La4Ni8AgAuSb6 (space group I-42m) by DFT (PBEsol) -> conventional cell volume 767.6 Å³, number of atoms in the cell 40
magnesium ruthenium phosphide (Mg2Ru2P) (space group P4/mbm) by DFT (PBEsol) -> conventional cell volume (Z = 2) 155.2 Å³
sodium bromide (NaBr2) (space group C2/m) by r2SCAN meta-GGA -> conventional cell volume (12 atoms) 367.6 Å³, volume per atom 30.63 Å³
barium iridium gold iodide (Ba4IrAuI2) (space group P2/m) by r2SCAN+rVV10 -> conventional cell volume (Z = 1) 309.0 Å³, volume per atom 38.62 Å³
Y-Cu-Ga compound Y3Cu2Ga (space group P-3m1) by r2SCAN meta-GGA -> conventional cell volume 258.6 Å³, number of atoms in the cell 12
B1 lutetium nitride by PBE+D3(BJ) -> conventional cell volume 103.5 Å³, number of atoms in the cell 8
AgCu2AsSe4 (space group P-42m) by optB88-vdW -> conventional cell volume 176.3 Å³, number of atoms in the cell 8
Cu2CdSnTe4 (space group Fmm2) by r2SCAN+rVV10 -> conventional cell volume 951.2 Å³, number of formula units Z 4
A15 Mo3Sn (space group Pm-3n) by DFT (PBEsol) -> conventional cell volume 130.0 Å³, number of formula units Z 2
TaNb2AsO10 (space group Pm) by PET-OMAD-S (machine-learned potential) -> conventional cell volume (Z = 1) 186.7 Å³, volume per atom 13.33 Å³
zinc vanadium nitride (Zn2VN3) (space group Cmc2_1) by DFT-LDA -> conventional cell volume 263.5 Å³, number of formula units Z 4
zirconium monochloride (space group R-3m) by r2SCAN+D4 -> conventional cell volume (hexagonal axes) 275.9 Å³, number of atoms in the cell 12
sodium thallium gold iodide (NaTlAu2I4) (space group I222) by HSE06 hybrid DFT -> conventional cell volume (16 atoms) 638.0 Å³
Sm4O4Se3 (space group Amm2) by r2SCAN meta-GGA -> conventional cell volume 422.4 Å³, number of formula units Z 2
InAl2AsBi2 (space group Cm) by r2SCAN meta-GGA -> conventional cell volume (12 atoms) 366.2 Å³
Sb2Se2Te (space group R-3m) by r2SCAN+D4 -> conventional cell volume (hexagonal axes, 15 atoms) 435.2 Å³
Ge4Si (space group C2/m) by PET-MAD-S 1.6 (machine-learned potential) -> conventional cell volume 446.0 Å³, number of formula units Z 4, volume per atom 22.30 Å³
carbon ditelluride (space group P4_2/mnm) by PET-OMat-S+D3(BJ) (machine-learned potential) -> conventional cell volume 206.5 Å³, number of formula units Z 2
Ti-Fe-Co compound Ti7Fe4Co2 (space group C2/m) by PET-OMat-S (machine-learned potential) -> conventional cell volume 353.3 Å³, number of atoms in the cell 26
Ca3GeN (space group Pm-3m) by r2SCANh -> conventional cell volume 110.1 Å³, number of atoms in the cell 5
Au2CuSb2Sn (space group R3m) by DFT (PBEsol) -> conventional cell volume (hexagonal axes) 409.0 Å³, number of atoms in the cell 18, volume per atom 22.72 Å³
Ga4AlN4As (space group R3m) by r2SCAN meta-GGA -> conventional cell volume (hexagonal axes, Z = 3) 392.4 Å³
lithium uranium oxide (Li3UO4) (space group I4/mmm) by r2SCAN meta-GGA -> conventional cell volume (16 atoms) 167.0 Å³
alpha-potassium borohydride (space group F-43m) by r2SCAN meta-GGA -> conventional cell volume (24 atoms) 289.3 Å³, volume per atom 12.05 Å³
zirconium gallium carbide (Zr4GaC2) (space group Cmcm) by r2SCAN+rVV10 -> conventional cell volume (28 atoms) 458.6 Å³
magnesium manganese germanide (MgMnGe) (space group P4/nmm) by r2SCAN meta-GGA (remark: doubtful) -> conventional cell volume (6 atoms) 105.1 Å³, volume per atom 17.51 Å³
hexagonal Gd2O3 (space group P-3m1) by r2SCAN+rVV10 -> conventional cell volume (Z = 1) 70.20 Å³, volume per atom 14.04 Å³
Cs4Au2PAs (space group Amm2) by rev-vdW-DF2 -> conventional cell volume (16 atoms) 575.3 Å³, volume per atom 35.96 Å³
tin antimonide (space group P4/mmm) by RPBE -> conventional cell volume 181.8 Å³, number of formula units Z 3
Ca-Ag-Au compound Ca3Ag4Au3 (space group Pnma) by r2SCAN meta-GGA -> conventional cell volume 876.8 Å³, number of atoms in the cell 40, volume per atom 21.92 Å³
niobium tungsten chromium nitride (NbWCr2N2) (space group P4mm) by DFT (PBEsol) -> conventional cell volume (Z = 1) 63.88 Å³
PdCuSe4 (space group P2/m) by r2SCAN meta-GGA -> conventional cell volume 129.6 Å³, number of atoms in the cell 6